orthorhombic Hg1 S1 Se1 Zn1 (space group P2221, orthorhombic), (110)-oriented surface, 16.3 Å slab / AM05 / surface ionisation energy 5.5 eV